Calculated properties

Compound, Space group, Theory, Unit cell volume [Å³], Number of atoms in the cell, Volume per atom [Å³]
LaAgGa2, Cmcm, r2SCAN, 342.7, 16, 21.42